DFT results

1. Mg5Zr3Ta (space group Imm2): DFT (r2SCAN) conventional cell volume (Z = 2) 397.0 Å³
2. LiInGaGeAs (space group R3m): r²SCAN+rVV10 unit-cell volume (hexagonal axes, Z = 3) 322.8 Å³
3. monoclinic In2Ge2O7: MACE-MPA-0 (machine-learned potential) unit cell volume (Z = 2) 296.5 Å³
4. La4PtSeTeS (space group Imma): DFT (PBEsol) unit-cell volume 898.5 Å³, number of formula units Z 4, volume per atom 28.08 Å³
5. Ti5Nb (space group Pmmm): optB88-vdW (remark: doubtful: it relaxed to a cell whose proportions differ from the given one's by over 8%) cell volume (Z = 1) 103.8 Å³
6. ZrTi2Si2Ge (space group Cmmm): rSCAN unit-cell volume (12 atoms) 194.4 Å³, volume per atom 16.20 Å³
7. Co2CuAl (space group P-6m2): DFT (PBE) unit-cell volume (Z = 1) 47.58 Å³
8. Ni6MoSi6 (space group P6/mmm): DFT (PBE) unit cell volume 154.9 Å³, number of formula units Z 1, volume per atom 11.91 Å³
9. ZrB2 (space group Cmmm): PET-MAD-S 1.6 (machine-learned potential) volume of the unit cell (Z = 2) 61.58 Å³, volume per atom 10.26 Å³
10. SrRu2SiAs (space group I4mm): DFT (LDA) cell volume 177.5 Å³, number of formula units Z 2, volume per atom 17.75 Å³
11. Sr5Nb4O15 (space group P-3m1): MACE-MPA-0 (machine-learned potential) unit-cell volume (24 atoms) 333.5 Å³
12. Cu16Zn7NiSn8Se24S8 (space group P1): DFT (r2SCAN) conventional cell volume 1417 Å³, number of formula units Z 1
13. Mg3CdSe4 (space group P-4m2): PBEsol+SOC volume of the conventional unit cell 213.0 Å³, number of atoms in the cell 8
14. Mg3YTe4 (space group Cmmm): DFT (r2SCAN) volume of the conventional unit cell 441.4 Å³, number of formula units Z 2
15. Ti5CrMn6 (space group Immm): MACE-MPA-0 (machine-learned potential) volume of the unit cell 310.2 Å³, number of formula units Z 2
16. wurtzite GaP: PET-OMat-S (machine-learned potential) unit cell volume 83.61 Å³, number of formula units Z 2, volume per atom 20.90 Å³
17. AgCuF3 (space group Pm-3m): DFT (PBEsol) unit-cell volume (5 atoms) 61.62 Å³
18. W3Ti (space group P4/mmm): DFT (LDA) conventional cell volume (Z = 1) 60.79 Å³, volume per atom 15.20 Å³
19. Au4C3 (space group R-3m): PET-MAD-S 1.6 (machine-learned potential) (remark: doubtful: it relaxed to a cell whose proportions differ from the given one's by over 8%) unit cell volume (hexagonal axes) 325.8 Å³, number of formula units Z 3, volume per atom 15.52 Å³
20. La3Cu2 (space group Fmmm): DFT (r2SCAN) volume of the unit cell (20 atoms) 541.4 Å³, volume per atom 27.07 Å³
21. ZrWSi (space group Fmmm): DFT (r2SCAN) unit cell volume 391.2 Å³, number of atoms in the cell 24
22. RuPt2Ag (space group P4/mmm): DFT (PBEsol) unit cell volume (Z = 1) 59.85 Å³
23. GeSiO4 (space group P321): rigid-ion Morse (force field) cell volume V 218.0 Å³, number of formula units Z 2
24. HfNbN (space group P4/nmm): vdW-DF-cx cell volume V 83.47 Å³, number of atoms in the cell 6
25. Hf2Cr3Mn (space group R-3m): DFT (PBEsol) cell volume (hexagonal axes) 254.2 Å³, number of formula units Z 3, volume per atom 14.12 Å³
26. Na2AuP (space group C2/c): hybrid DFT (HSE06) conventional cell volume 383.8 Å³, number of formula units Z 4
27. CaZrO3 (space group I4/mcm): rigid-ion Morse (force field) volume of the conventional unit cell (20 atoms) 267.0 Å³
28. FrCaAsO4 (space group P21/m): DFT (r2SCAN) cell volume V 268.7 Å³, number of formula units Z 2
29. Hf2TaZrS8 (space group P3m1): r²SCAN+rVV10 cell volume V (12 atoms) 260.6 Å³
30. ZrSiN2O (space group Cc): DFT (LDA) volume of the conventional unit cell 299.5 Å³, number of formula units Z 4
31. LuHfIrZn (space group P4/nmm): DFT (r2SCAN) unit-cell volume 150.2 Å³, number of formula units Z 2
32. AgBr2 (space group P4/nmm): rev-vdW-DF2 cell volume (6 atoms) 157.8 Å³